DFT results

compound & theory & result \\
\hline
+1% strained Si(111) with a mixed 2:1 H/SH termination & DFT (PBEsol) & grafting energy (ΔE$_{graft}$) -0.139 eV per site \\
⅔ CN + ⅓ Br on the Si face of 3C-SiC(111) & our DFT code (LDA) & grafting energy (ΔE$_{graft}$) -0.0519 eV per site; E$_{vac}$ − E$_{VBM}$ 9.38 eV; electron affinity (EA) 8.07 eV \\
⅓ CH3 + ⅓ CN + ⅓ P on Si(111) at −0.5% strain & VASP (PBE) & grafting energy (ΔE$_{graft}$) 0.00281 eV per site; E$_{vac}$ − E$_{VBM}$ 6.19 eV; electron affinity (EA) 5.67 eV \\